formula; symmetry; method; result
trigonal titanium tin platinum selenide (TiSn2Pt2Se10); P3m1; rev-vdW-DF2; conventional cell volume (Z = 1) 346.7 Å³
tetragonal lanthanum lutetium indium nitride (La5LuIn2N2); I4/mmm; SevenNet-0 (machine-learned potential); "cell volume V (20 atoms) 520.7 Å³; volume per atom 26.04 Å³"
Mg3HgSe2Te2; R3m; LDA; "conventional cell volume (hexagonal axes) 711.8 Å³; number of atoms in the cell 24"
C32H34N4O6; P-1; r2SCAN+rVV10; conventional cell volume (Z = 1) 669.6 Å³
tetragonal TiSeN2S; I-4m2; PET-OMat-S (machine-learned potential); "cell volume 145.5 Å³; number of atoms in the cell 10; volume per atom 14.55 Å³"
tetragonal platinum cadmium arsenide (Pt5CdAs); P4/mmm; PBE; "conventional cell volume 117.6 Å³; number of formula units Z 1"
GaAlGe2Te2; P-3m1; r2SCAN; "volume of the conventional unit cell 347.5 Å³; number of formula units Z 2"
monoclinic manganese cobalt germanide (MnCoGe2); P21/m; r2SCAN; "conventional cell volume 1126 Å³; number of formula units Z 18"
tetragonal mercury lead telluride (HgPbTe2); P4/mmm; PBEsol; "conventional cell volume 121.7 Å³; number of formula units Z 1; volume per atom 30.42 Å³"
trigonal hafnium oxide (Hf6O); P-31m; r2SCAN-L; volume of the conventional unit cell (Z = 1) 135.9 Å³
trigonal lithium gadolinium uranium nitride (Li6Gd2UN6); P-31m; r2SCAN; "volume of the unit cell 173.4 Å³; number of atoms in the cell 15; volume per atom 11.56 Å³"
orthorhombic HfW intermetallic; Cmmm; PBE; "volume of the conventional unit cell 73.55 Å³; number of formula units Z 2"
Nb4BPO2; P-3m1; SevenNet-l3i5 (machine-learned potential); "volume of the unit cell 98.93 Å³; number of atoms in the cell 8; volume per atom 12.37 Å³"
Sr4Co2Fe2O11; P2/m; r2SCAN+U; "volume of the unit cell 229.1 Å³; number of atoms in the cell 19; volume per atom 12.06 Å³"
rhombohedral FeCoPt5 intermetallic; R3m; EAM (force field); volume of the conventional unit cell (hexagonal axes, Z = 3) 290.3 Å³
rhombohedral lithium tantalum selenide (LiTaSe3); R3c; r2SCAN; "unit-cell volume (hexagonal axes, 30 atoms) 663.1 Å³; volume per atom 22.10 Å³"
triclinic ThPa3NbV4Si3O28; P1; r2SCAN+U; conventional cell volume (40 atoms) 763.6 Å³
monoclinic titanium tungsten oxide (TiWO5); Cc; PBE; "volume of the conventional unit cell 330.2 Å³; number of formula units Z 4; volume per atom 11.79 Å³"
hexagonal WB4 (tungsten tetraboride); P63/mmc; r2SCAN; "conventional cell volume 82.60 Å³; number of formula units Z 2"
monoclinic CuAuSe3S; P21/m; r2SCAN; volume of the conventional unit cell (Z = 2) 260.6 Å³
tetragonal titanium zirconium nitride (TiZr2N3); I4/mmm; PET-OMAD-S (machine-learned potential); "unit cell volume 132.7 Å³; number of formula units Z 2"
orthorhombic zinc gallium titanium oxide (ZnGa2TiO6); I212121; r2SCAN; unit cell volume (80 atoms) 860.8 Å³
cubic CaTa3Ru4 intermetallic; Im-3m; r2SCAN; "volume of the conventional unit cell (16 atoms) 257.4 Å³; volume per atom 16.09 Å³"
TiRh5As; P4/mmm; r2SCAN; cell volume (Z = 1) 102.4 Å³